Computed values

The (0 0 1) surface plane of orthorhombic CePt (Cmcm) (top layer CePt, then CePt) was studied in DFT-r2SCAN, where its outward relaxation of surface Ce atoms relative to the slab center equals -0.06 Å and its outward relaxation of surface Pt atoms relative to the slab center equals -0.18 Å.

Within PET-OMAD-S (machine-learned potential), orthorhombic CuRuW2 (Cmmm) is found to have an arithmetic mean of the Voigt and Reuss shear moduli of 98.90 GPa, a Young's modulus (Voigt–Reuss–Hill average) of 264.5 GPa, a ν_VRH of 0.337, a polycrystalline longitudinal elastic wave velocity v_l of 5.067 km/s, a transverse sound velocity v_t of the polycrystalline aggregate of 2.510 km/s and a Θ_D (elastic) of 347.4 K.

rhombohedral Au4InMgZn2 (R-3m) was studied in DFT-r2SCAN, where its PDOS(E_F) of gold 5d orbitals per eV per atom of Au equals 0.057, its PDOS(E_F) of zinc 3d orbitals per eV per atom of Zn equals 0.006, its PDOS(E_F) of indium 5s orbitals per eV per atom of In equals 0.12 and its PDOS(E_F) of indium 5p orbitals per eV per atom of In equals 0.33.

tetragonal IrLiO6Sr2 (I4/m) was studied in DFT-HSE06, where its largest atomic magnetic moment equals 0.76 μ_B, its volume magnetization μ_0M equals 0.00 T and its energy of the lowest non-ferromagnetic order relative to the ferromagnetic state equals -17 meV per magnetic atom.

Within DFT-r2SCAN, La2Mn2N5 (I4/mmm) is found to have a D_calc of 6.66 g/cm3.

Within DFT-r2SCAN, Sc4SiC2S (P-6m2) is found to have a visible light transmittance of a 10 nm film of 34 %, a spectral width of the hyperbolic regime of 0.57 eV and a mean interband ε″ (800–2500 nm) of 6.0.

orthorhombic Ca2Ir2La (Immm) was studied in DFT-r2SCAN, where its mean Ca Bader volume equals 14.4 Å³, its mean La Bader volume equals 24.0 Å³ and its mean Ir Bader volume equals 34.4 Å³.

Sn3Sb2Te3 (Pmn21) was studied in r2SCAN+rVV10, where its average volume per atom equals 32 Å3/atom.